Simulation summary

Within DFT (PBEsol), Na2TlBiBr6 (No. 146) is found to have an atomic volume of 33 Å³ per atom. Within r2SCAN and r2SCAN+rVV10, ordered Ba3As0.5P1.5 (No. 146) (remark: signs depend on the cell's orientation) is found to have an optical-phonon contribution to the Pockels tensor element r13 of 0.75 pm/V, an optical-phonon contribution to the Pockels tensor element r33 of 0.28 pm/V, an optical-phonon contribution to the Pockels tensor element r51 of 0.19 pm/V, an optical-phonon contribution to the Pockels tensor element r22 of 0.05 pm/V, an optical-phonon contribution to the Pockels tensor element r41 of -0.06 pm/V and an optical-phonon contribution to the Pockels tensor element r11 of -0.07 pm/V. Zr2Ni2InSb (Pm) was studied in DFT (r2SCAN), where its effective hole mass parallel to b equals 0.53 mₑ, its m* of holes at 18° from the normal to (001) equals 3.0 mₑ and its hole effective mass at 18° from the a axis equals 8.3 mₑ. Within DFT (r2SCAN), ordered Hf0.5Zr0.5O2 (No. 65) is found to have a constant-volume temperature coefficient of the bandgap at 300 K of -0.48 meV/K, a fixed-lattice el-ph contribution to ΔEg(ZPR) of -519 meV and an electron-phonon renormalization of the band gap at 300 K (fixed lattice) of -588 meV. Within r2SCAN + spin-orbit coupling, mobile electrons in Ba3V4O13 (No. 15) (remark: The electrons are so heavy that they may hop rather than move in bands, which the calculation assumes) is found to have a maximum PF/τ at 300 K of 1.7 ×10¹⁰ W/(m K² s) and a maximum PF/τ at 900 K of 0.84 ×10¹⁰ W/(m K² s). Within r2SCAN + spin-orbit coupling, LaFe5As3 (No. 63) is found to have an anisotropy constant K of 0.34 MJ/m³, a magnetocrystalline energy of 0.061 meV per magnetic atom, a magnetocrystalline anisotropy field μ₀H_A of 0.79 T, a magnetic hardness parameter κ of 0.61, a theoretical maximum energy product of 231 kJ/m³ and a spin-only saturation magnetization μ₀M_s of 1.08 T. Fe2Pt2Ni5 (C2/m) was studied in MS-B86bl (remark: doubtful: it includes the strain energy of another functional's geometry), where its formation energy from the elements equals -0.1 eV/atom. KSnPS4 (No. 14) (temp. 300 K) was studied in DFT (r2SCAN), where its size of cubic forces relative to harmonic forces in per cent for classical thermal motion equals 18, its Γ_4ph as a percentage of Γ_total for heat-carrying phonons equals 17 and its Wigner coherence term as a percentage of total κL equals 49. LuB2 on top of 3C-SiC(110) was studied in DFT (r2SCAN), where its interface energy per unit area equals 2.51 J m-2. Ni5ZrO4(BO3)2 (No. 26) was studied in r2SCAN+U, where its ρ_calc equals 5.27 g/cm^3 and its ΔE vs. competing phases equals 51 meV atom⁻¹. Within DFT (r2SCAN), EuNi9Si2 (No. 141) is found to have an average net Bader charge per Eu atom of 1.42 e, an average net Bader charge per Ni atom of -0.25 e and an average net Bader charge per Si atom of 0.44 e. CsAuTe (No. 51) was studied in r2SCAN+rVV10, where its Te a-axis RMS displacement at 298 K equals 0.153 Å, its u_rms(Te) along b at 298 K equals 0.178 Å and its root mean square atomic displacement (Te, ∥ c, 298 K) equals 0.147 Å. Within r2SCAN + spin-orbit coupling, KTlGa2I4 (No. 10) is found to have a magnitude of the valence-band spin splitting of 0.00 meV, a k-linear spin-splitting coefficient of the valence band of 0.00 eV Å, a magnitude of the conduction-band spin splitting of 0.00 meV and a conduction-band spin-splitting coefficient α of 0.00 eV Å. Within DFT (r2SCAN), ZnInAlS4 (I-4) (at 300 K) is found to have a frequency at 50% cumulative lattice thermal conductivity of 40 1/cm and a frequency at 90% cumulative lattice thermal conductivity of 72 1/cm. Within hybrid DFT (HSE06), Ag3VSeS3 (R3m) is found to have a high-frequency dielectric constant of 5.04, a refractive index n of 2.24, a linear birefringence of 0.036, a sub-gap reflectivity R of 0.147 and an electronic polarisability of 28.9 Å³ per formula unit. NpO2(IO3) (Pna21) was studied in DFT (r2SCAN), where its 6d-projected electron count per Np site in the occupied bands equals 1.4, its centre of gravity of the occupied Np 6d states with respect to the top of the valence band equals -4.35 eV, its 5f-projected electron count per Np site in the occupied bands equals 3.8, its centre of gravity of the occupied Np 5f states with respect to the top of the valence band equals -1.35 eV, its 5p-projected electron count per I site in the occupied bands equals 2.1 and its centre of gravity of the occupied I 5p states with respect to the top of the valence band equals -6.40 eV.